DFT results

LaCuIn2 (I4/mmm) by r2SCAN → ε_2^inter(0.5 eV) 53, ε_2^inter(0.75 eV) 48, ε_2^inter(1 eV) 57, ε_2^inter(1.25 eV) 46, ε_2^inter(1.5 eV) 35, ε_2^inter(2 eV) 17
Ag5Ge2O6 (P-31m) by r2SCAN → ε_2^inter(0.5 eV) 0.64, ε_2^inter(0.75 eV) 6.0, ε_2^inter(1 eV) 4.9, ε_2^inter(1.25 eV) 4.6, ε_2^inter(1.5 eV) 4.5, ε_2^inter(2 eV) 3.8
YAuGe (P63mc) by r2SCAN → ε_2^inter(0.5 eV) 13, ε_2^inter(0.75 eV) 11, ε_2^inter(1 eV) 11, ε_2^inter(1.25 eV) 14, ε_2^inter(1.5 eV) 19, ε_2^inter(2 eV) 43
ScNbPd14 (P4/mmm) by r2SCAN → ε_2^inter(0.5 eV) 86, ε_2^inter(0.75 eV) 50, ε_2^inter(1 eV) 38, ε_2^inter(1.25 eV) 32, ε_2^inter(1.5 eV) 37, ε_2^inter(2 eV) 28
Y3Au2Zn9 (Immm) by r2SCAN → ε_2^inter(0.5 eV) 85, ε_2^inter(0.75 eV) 62, ε_2^inter(1 eV) 48, ε_2^inter(1.25 eV) 36, ε_2^inter(1.5 eV) 27, ε_2^inter(2 eV) 19
TiTaCrRh (P4mm) by r2SCAN → ε_2^inter(0.5 eV) 85, ε_2^inter(0.75 eV) 74, ε_2^inter(1 eV) 54, ε_2^inter(1.25 eV) 41, ε_2^inter(1.5 eV) 35, ε_2^inter(2 eV) 33
ordered YCu2In0.5Ga1.5 (P-4m2) by r2SCAN → ε_2^inter(0.5 eV) 61, ε_2^inter(0.75 eV) 35, ε_2^inter(1 eV) 27, ε_2^inter(1.25 eV) 19, ε_2^inter(1.5 eV) 19, ε_2^inter(2 eV) 7.6
VNi2Pt2 (C2/m) by r2SCAN → ε_2^inter(3 eV) 19, ε_2^inter(5 eV) 6.3
Pt2Si3 (Pnma) by r2SCAN → ε_2^inter(0.5 eV) 34, ε_2^inter(0.75 eV) 28, ε_2^inter(1 eV) 22, ε_2^inter(1.25 eV) 19, ε_2^inter(1.5 eV) 19, ε_2^inter(2 eV) 18
Ni4PdAu (F-43m) by r2SCAN → ε_2^inter(0.5 eV) 97, ε_2^inter(0.75 eV) 46, ε_2^inter(1 eV) 38, ε_2^inter(1.25 eV) 34, ε_2^inter(1.5 eV) 25, ε_2^inter(2 eV) 21
ScCoB (Pnma) by r2SCAN → ε_2^inter(0.5 eV) 34, ε_2^inter(0.75 eV) 24, ε_2^inter(1 eV) 21, ε_2^inter(1.25 eV) 29, ε_2^inter(1.5 eV) 30, ε_2^inter(2 eV) 22
Ba5La3S8 (R-3m) by r²SCAN+rVV10 → ε_2^inter(0.5 eV) 3.9, ε_2^inter(0.75 eV) 1.2, ε_2^inter(1 eV) 0.55, ε_2^inter(1.25 eV) 0.31, ε_2^inter(1.5 eV) 0.49, ε_2^inter(2 eV) 1.1